Computed values

With r2SCAN+rVV10 with HSE06 band edges, we obtain for Bi$_2$MoO$_6$ (120) with a Mg$_2$PN$_3$ (100) overlayer a valence offset (film less substrate) of 1.44 eV and a conduction offset (film less substrate) of 3.54 eV.